At the PBEsol+DMFT level, CrMoP<sub>2</sub> in P-3m1, no. 164 (3/3 SL) shows a Sommerfeld coefficient γ of 7.036 mJ/(mol K²). According to r2SCAN meta-GGA, SrInCuS<sub>3</sub> in Cmcm, no. 63 has a lowest optical phonon frequency at Γ (imaginary shown as negative) of 41.12 cm-1, a mean linear expansion coefficient α at room temperature of 18.63 10⁻⁶/K, a Gruneisen gamma at room temperature of 1.768, a heat capacity at room temperature under constant pressure of 145.20 J/(mol K) and an entropy at 298.15 K of 217.98 J/(mol K). According to r2SCAN meta-GGA, FeAl6 has a relative formation volume of -4.32 %, a formation energy relative to the pure elements of -86.8 kJ/mol, an energy with respect to the most stable combination of other phases of -8.4 kJ/mol, an E-modulus of 169 GPa, a B<sub>0</sub> of 118 GPa and a modulus of rigidity of 67 GPa. At the r2SCAN meta-GGA level, VW2Cr in P4/mmm shows an E_above_hull of 85 meV atom⁻¹, an atomization energy per atom of 6.01 eV atom⁻¹, a DOS at E<sub>F</sub> of 0.45 per eV per atom, a Sommerfeld parameter γ from the bare DOS at E<sub>F</sub> of 4.24 mJ/(mol K²), a crystal density of 13.92 g/cm³ and a formation energy with SOC of 0.020 eV atom⁻¹.